DFT results

Li2GeSe3 (space group Cc) by r2SCAN => hole effective mass at 11 degrees from the crystallographic c direction 0.38 m_e, effective hole mass along a direction tilted 11° from the normal to the b–c plane 2.4 m_e, hole effective mass along [010] 5.0 m_e
ZnMoF6 (space group C2/m) by r2SCAN+U => m_h* (25° from c*) 3.4 m_e, hole effective mass along [010] 5.9 m_e, hole mass m_h at 5 degrees from [10−1] 6.2 m_e
Ce2US5 (space group Pnma) by r2SCAN => hole effective mass along [010] 4.8 m_e, hole eff. mass (c direction) 16 m_e
C10H8F2O2 (space group P1) by r2SCAN+rVV10 => effective hole mass along a direction tilted 8° from the normal to the b–c plane 8.8 m_e, hole effective mass at 2 degrees from the crystallographic c direction 17 m_e
Na2Sr3CeO6 (space group C2/m) by r2SCAN => hole mass m_h at 8 degrees from [10−1] 1.4 m_e, hole mass m_h at 8 degrees from [101] 3.7 m_e, hole effective mass along [010] 5.3 m_e
Na5NdW4O16 (space group I4_1/a) by r2SCAN => basal-plane hole effective mass 15 m_e, hole eff. mass (c direction) 10 m_e
C11H6ClN4O3Re (space group P-1) by r2SCAN+rVV10 => m_h* (4° from b) 45 m_e
BeIn2Po4 (space group I-4) by r2SCAN+rVV10 => basal-plane hole effective mass 0.36 m_e, hole eff. mass (c direction) 0.46 m_e
C8H7BrO2 (space group P2_1) by r2SCAN+rVV10 => effective mass of holes in the a direction 1.2 m_e, hole effective mass along [010] 36 m_e
Tl5Nb2S4Br9 (space group Immm) by r2SCAN+rVV10 => effective mass of holes in the a direction 0.95 m_e, hole eff. mass (c direction) 15 m_e, hole effective mass along [010] 38 m_e
NaBa3SbO6 (space group R-3c) by r2SCAN => basal-plane hole effective mass 4.0 m_e, hole eff. mass (c direction) 2.5 m_e
Rb4TlBr5 (space group I4/m) by r2SCAN+rVV10 => basal-plane hole effective mass 31 m_e, hole eff. mass (c direction) 0.43 m_e
CoPtF6 (space group P-31c) by r2SCAN+U => basal-plane hole effective mass 9.6 m_e, hole eff. mass (c direction) 6.9 m_e
MnF5 (space group P2_1) by r2SCAN+U+rVV10 => effective mass of holes at 7° to the a-axis 5.6 m_e, hole effective mass along [010] 12 m_e, m_h* (7° from c*) 39 m_e
C10H12N2 (space group P21/c) by r2SCAN+rVV10 => hole effective mass at 9 degrees from the crystallographic c direction 1.4 m_e, hole effective mass along [010] 2.6 m_e, effective hole mass along a direction tilted 9° from the normal to the b–c plane 5.7 m_e
BaAl4Te7 (space group Pc) by r2SCAN+rVV10 => effective mass of holes at 13° to the a-axis 0.80 m_e, hole effective mass along [010] 1.9 m_e, m_h* (13° from c*) 3.6 m_e
K2Ag2MgBr6 (space group C2/m) by r2SCAN+rVV10 => hole effective mass along [010] 0.72 m_e, effective mass of holes in the a direction 1.8 m_e, effective mass of holes along c* 28 m_e
SrHfS3 (space group R3c) by r2SCAN => basal-plane hole effective mass 0.90 m_e, hole eff. mass (c direction) 0.29 m_e
AuV2O6 (space group Ibam) by r2SCAN+U => hole eff. mass (c direction) 2.5 m_e, hole effective mass along [010] 9.6 m_e, effective mass of holes in the a direction 27 m_e
BaGaF5 (space group C2/c) by r2SCAN => hole effective mass at 8 degrees from the crystallographic c direction 9.5 m_e, effective hole mass along a direction tilted 8° from the normal to the b–c plane 34 m_e
Tl6SI4 (space group P4/mnc) by r2SCAN+rVV10 => basal-plane hole effective mass 0.67 m_e, hole eff. mass (c direction) 0.22 m_e
Rb6BiSb (space group P-6m2) by r2SCAN+rVV10 => basal-plane hole effective mass 2.3 m_e, hole eff. mass (c direction) 5.3 m_e
Li5NbO5 (space group C2/c) by r2SCAN => effective hole mass along a direction tilted 4° from the normal to the b–c plane 1.5 m_e, hole effective mass at 4 degrees from the crystallographic c direction 6.3 m_e
Sc11Nb3O24 (space group P1) by r2SCAN => effective mass of holes at 13° to the a-axis 1.8 m_e, m_h* (35° from c*) 6.9 m_e, hole effective mass at 19° from the normal to the ac plane 10 m_e
NaNi(SO4)2 (space group P-3) by r2SCAN+U => basal-plane hole effective mass 5.5 m_e, hole eff. mass (c direction) 6.5 m_e
Al2PuCmO6 (space group Cm) by r2SCAN => m_h* (2° from c*) 3.0 m_e, effective mass of holes at 2° to the a-axis 8.6 m_e, hole effective mass along [010] 9.0 m_e
Fr3Rb2IO6 (space group C2/m) by r2SCAN => effective hole mass m_h parallel to [101] 2.4 m_e, effective hole mass m_h parallel to [10−1] 18 m_e
MnFe3Cr2(PO4)6 (space group P1) by r2SCAN+U => hole mass m_h at 4 degrees from [1−1−1] 7.0 m_e, hole mass m_h at 14 degrees from [11−1] 33 m_e
C18H8F6N2 (space group P2_1/c) by r2SCAN+rVV10 => hole mass m_h at 3 degrees from [101] 0.64 m_e, hole mass m_h at 11 degrees from [10−1] 6.1 m_e
PdCrBr6 (space group C2/m) by r2SCAN+U+rVV10 => hole mass m_h at 3 degrees from [10−1] 0.64 m_e, hole mass m_h at 6 degrees from [101] 3.4 m_e, hole effective mass along [010] 5.1 m_e
(NH4)2In2B2P4O16(OH)2 (space group P-1) by r2SCAN => effective mass of holes at 16° to the a-axis 4.3 m_e, hole mass m_h at 12 degrees from [01−1] 5.1 m_e, hole mass m_h at 12 degrees from [011] 43 m_e
V3SeI3Br4 (space group P1) by r2SCAN+U+rVV10 => m_h* (6° from b) 0.74 m_e, m_h* (6° from c*) 1.9 m_e, effective hole mass along a direction tilted 2° from the normal to the b–c plane 24 m_e